Calculated properties

r2SCAN+rVV10 gives Ba8PdBi5 [I-4] a G-modulus of 12.7 GPa, a Young's modulus E of 32.9 GPa, a Poisson's ratio of 0.30, a density of 6.49 g cm⁻³, a bulk modulus B of 27.2 GPa and an A^U of 1.0.
r2SCAN+rVV10 gives melt-quenched amorphous B69C31 (at.%, ρ = 2.101 g/cm³) (remark: a learned potential made the glass) an elastic modulus of 258.952 GPa, an average CN of 4.553, a mean bond length of 1.702 Å, an energy of formation of 0.335 eV per atom and a mean normal stress (positive in compression) of -6.892 GPa.
r2SCAN meta-GGA gives the (001) surface plane of ordered Sr0.5Ca0.5O2 [P4/mmm] a γ_surf of 0.27 J m-2.
r2SCAN meta-GGA predicts that YTaC2 [R-3m] has a heat of formation of -0.63 eV per atom.
r2SCAN+SOC gives CoFe14Ni [Cmmm] a magnetic polarization J (spin only) of 2.50 T.
HSE06+SOC predicts that holes in YAB (YAl3(BO3)4) [R32] (remark: The holes are so heavy that they may hop rather than move in bands, which the calculation assumes) has a thermoelectric power (TEP) at 300 K with doping of 1e+18 per cubic centimetre of 832 uV/K, a thermoelectric power (TEP) at 300 K with doping of 1e+19 per cubic centimetre of 634 uV/K, a thermoelectric power (TEP) at 300 K with doping of 1e+20 per cubic centimetre of 435 uV/K and a thermoelectric power (TEP) at 300 K with doping of 1e+21 per cubic centimetre of 235 uV/K.
r2SCANh gives Zn15Ge17O48 [R3] (no spin) a theoretical band gap of 2.14 eV.
r2SCAN+rVV10 predicts that C2H6O2N4 [P21/c] has a C 2p orbital occupancy per atom of 2.0, a band center ε_2p − E_VBM of occupied C states of -6.55 eV, a H 1s orbital occupancy per atom of 0.5, a band center ε_1s − E_VBM of occupied H states of -7.54 eV, an O 2p orbital occupancy per atom of 4.7 and a band center ε_2p − E_VBM of occupied O states of -3.39 eV.